According to HSE06 + SOC, mobile electrons in B20 PdAl has a S (600 K, doping 1e+18 cm⁻³) of 26 μV K⁻¹, a S (600 K, doping 1e+19 cm⁻³) of 26 μV K⁻¹, a S (600 K, doping 1e+20 cm⁻³) of 25 μV K⁻¹ and a S (600 K, doping 1e+21 cm⁻³) of 22 μV K⁻¹. According to r2SCAN, C19H14FNO2 in #2 has an E_g (r2SCAN, no SOC) of 2.58 eV. According to PBEsol, the hafnium zirconium vanadium silicide HfZrV2Si2 in #107 (remark: without LO-TO splitting) has a highest phonon wavenumber at q = 0 (without LO–TO splitting) of 381 cm⁻¹. At the r2SCAN level, MgPt4Al3 in Pmma shows a N(E_F) including spin-orbit coupling of 0.25 per eV per atom and a cohesive energy with SOC of 5.10 eV atom⁻¹.